First-principles data

| crystal | symmetry | functional | formation enthalpy [eV/atom] |
|---|---|---|---|
| orthorhombic YIrCu | Imma | MS2 | -0.53 |